formula & method & remark & result \\
\hline
crystalline CuMo on a HfO$_2$ substrate & r2SCAN with HSE06 band edges & a learned potential made the glass; doubtful & hole barrier height 4.082 eV \\
PtSr on a HfSiO$_4$ substrate & r2SCAN with HSE06 band edges & a learned potential made the glass; doubtful & hole barrier height 5.045 eV \\
Y$_{0.7}$Al$_{0.3}$O$_{0.91}$N$_{0.39}$–4H-SiC interface & r2SCAN with hybrid band edges & a learned potential made the glass & valence-band offset ΔE$_v$ (barrier for holes from 4H-SiC into Y$_{0.7}$Al$_{0.3}$O$_{0.91}$N$_{0.39}$) 0.743 eV \\
PtTc on a SiO$_2$ substrate & r2SCAN with HSE06 band edges & a learned potential made the glass; doubtful & hole barrier height 4.352 eV \\
Sr3Au on amorphous ZrO2 & r2SCAN with HSE06 band edges & a learned potential made the glass; doubtful & hole barrier height 4.42 eV \\
Pt$_3$Pb on an Al$_2$O$_3$ substrate & r2SCAN with HSE06 band edges & a learned potential made the glass; doubtful & hole barrier height 3.655 eV \\
AlW on a HfO$_2$ substrate & r2SCAN with HSE06 band edges & a learned potential made the glass; doubtful & hole barrier height 4.212 eV \\
GaPt on an Al$_2$O$_3$ substrate & r2SCAN with HSE06 band edges & a learned potential made the glass; doubtful & hole barrier height 4.038 eV \\
amorphous MgSiO3 on 4H-SiC & r2SCAN with hybrid band edges & a learned potential made the glass & valence-band offset ΔE$_v$ (barrier for holes from 4H-SiC into MgSiO$_3$) 2.814 eV \\
Ir$_3$Co on a SiO$_2$ substrate & r2SCAN with HSE06 band edges & a learned potential made the glass; doubtful & hole barrier height 4.355 eV \\
IrZn on a HfO$_2$ substrate & r2SCAN with HSE06 band edges & a learned potential made the glass; doubtful & hole barrier height 3.87 eV \\
NiSi$_2$(111)/ML Bi$_2$Se$_3$ contact & r2SCAN+rVV10 with HSE06 band edges & this method failed a lab check: a barrier's change between two contacts, against spectra & hole barrier height 1.746 eV \\